formula, space group, theory, result
YSc4N5, Immm, LAK, volume of the conventional unit cell (20 atoms) 247.8 Å³
Hg3Zn2SeTe4, R3m, MACE-MPA-0 (machine-learned potential), "volume of the conventional unit cell (hexagonal axes, 30 atoms) 984.7 Å³"
Br6Ga2Zr, No. 14, r2SCAN+rVV10, volume of the conventional unit cell 544.0 Å³; number of formula units Z 2
AlBr6Lu, No. 5, HSE06+D3, volume of the conventional unit cell 507.3 Å³; number of atoms in the cell 16; volume per atom 31.70 Å³